Simulation summary

1. amorphous Ge32S38Te18Se12: r2SCAN+rVV10 (remark: a learned potential made the glass) density 3.73 g/cm³
2. a-SnO₂-Al₂O₃-In₂O₃-Ga₂O₃ (19.4 mol% Al₂O₃, 18.6 mol% In₂O₃ and 17.1 mol% Ga₂O₃, balance SnO₂): r2SCAN+rVV10 (remark: a learned potential made the glass) density 5.77 g/cm³
3. Ca4O2TeSe in Amm2: r2SCAN meta-GGA density 3.635 g/cm³, mean distance to the nearest neighbour 2.474 Å, lattice constant a 6.698 Å, lattice constant b 3.983 Å, lattice constant c 13.66 Å, mean distance from the Ca site to its 2 nearest neighbours 2.259 Å
4. hexagonal N2 Nb1 Ta1 in #187: r2SCAN meta-GGA density 11.79 g/cm³, energy above competing phases 72 meV/atom, cohesive energy 7.27 eV/atom, states at Fermi level 0.16 per eV per atom